First-principles data

Q: What does SevenNet-0 (machine-learned potential) give for cubic SbRh₃ in Pm3̄m?
A: The unit cell volume is 62.52 Å³ and the number of atoms in the cell is 4.

Q: What does PBE give for cubic Mg₂SiO₄ in Fd3̄m?
A: The conventional cell volume (Z = 8) is 541.7 Å³.